DFT results

Calculations on holes in SSe3Sn2 (P-1, no. 2) with HSE06+SOC yield a Seebeck coefficient α for a doping density of 1e+18/cm³ at 300 K of 649 μV/K, a Seebeck coefficient α for a doping density of 1e+19/cm³ at 300 K of 453 μV/K, a Seebeck coefficient α for a doping density of 1e+20/cm³ at 300 K of 270 μV/K and a Seebeck coefficient α for a doping density of 1e+21/cm³ at 300 K of 108 μV/K.
Calculations on a WSi2 (001)/c-BN (100) Schottky contact with r2SCAN+rVV10 with HSE06 band edges (remark: this method failed a lab check: a barrier's change between two metals on one substrate) yield an Ec − EF at the interface of 3.96 eV and an EF − Ev at the interface of 1.83 eV.
Calculations on CdGa4P4S (R3m, no. 160) with r²SCAN yield a reciprocal of the direction-averaged inverse hole effective mass of 0.264 m_e.
Calculations on the (211) surface of Tb2Rh3Ga5 (Ibam) with r²SCAN yield a vacuum work function of 3.99 eV.